{"compound": "Ir₇Mg₄P₆", "space_group": "Im3̄m, #229", "method": "r2SCAN", "elastic stiffness C11 [GPa]": 314, "elastic stiffness C12 [GPa]": 137, "elastic stiffness C44 [GPa]": 88.7}
{"compound": "Ga₃ZnSc₂", "space_group": "P3m1, #156", "method": "r2SCAN", "shear modulus of elasticity [GPa]": 69.0, "Young's modulus E [GPa]": 165, "Poisson ratio": 0.20, "ρ_calc [g/cm³]": 5.79, "bulk modulus (K) [GPa]": 89.6, "universal anisotropy": 0.14}
{"compound": "AgZn7Al4", "space_group": "P-3m1", "method": "r2SCAN", "average Bader charge of Ag [e]": -0.18, "average Bader charge of Zn [e]": -0.30, "average Bader charge of Al [e]": 0.57}
{"compound": "Sb2Te3", "space_group": "C2/m", "system": "holes", "method": "HSE06+SOC", "(PF/τ)_max (300 K, abs(S) ≥ 100 μV/K) [×10¹⁰ W/(m K² s)]": 7.1}
{"compound": "Ac₂H₂SeS", "space_group": "P3̄m1, #164", "method": "r2SCAN", "normalized first moment of the occupied Se 4p projected density of states about the VBM [eV]": -1.03, "number of electrons in occupied 3p states per S atom": 4.6, "normalized first moment of the occupied S 3p projected density of states about the VBM [eV]": -1.41}
{"compound": "AuLuO₂", "space_group": "P6₃/mmc, #194", "method": "r2SCAN", "frequency of the lowest Γ-point optical mode (negative values denote imaginary frequencies) [cm-1]": 21.52, "mean electronic dielectric constant ε_∞": 5.443, "directionally averaged long-wavelength refractive index": 2.333}
{"compound": "Nb₁₂RuBi₃O₃₆", "space_group": "Pm, #6", "method": "r2SCAN", "remark": "the magnetic order is undecided", "net spin moment [μB per atom]": 0.10}
{"compound": "GaAlCu₂O₄", "space_group": "P6̄m2, #187", "method": "BEEF-vdW", "theoretical minimum direct band gap [eV]": 1.864}
{"compound": "Zn₂PdCa", "space_group": "Pnma, #62", "method": "r2SCAN", "number of electrons in occupied 4d states per Pd atom": 9.6, "DOS-weighted average of E − E_F over occupied Pd 4d states [eV]": -3.39, "number of electrons in occupied 3d states per Zn atom": 10, "DOS-weighted average of E − E_F over occupied Zn 3d states [eV]": -7.37}
{"compound": "Ti₃Te₄", "space_group": "R3̄m, #166", "system": "using the Sn₃Te₄ cell parameters", "method": "HSE06", "maximum atom-resolved spin moment [Bohr magnetons]": 1.376}
{"compound": "C₂₄H₃₀CdN₄O₁₀S₂", "space_group": "C2, #5", "method": "r²SCAN+rVV10", "shear modulus of elasticity [GPa]": 7.9, "Young's modulus E [GPa]": 20.9, "Poisson ratio": 0.32, "ρ_calc [g/cm³]": 1.78, "bulk modulus (K) [GPa]": 14.9, "universal anisotropy": 2.6}
{"compound": "TiSc₃P₄", "space_group": "Cmmm, #65", "method": "r2SCAN", "average Bader charge of Sc [e]": 1.68, "average Bader charge of Ti [e]": 1.62, "average Bader charge of P [e]": -1.66}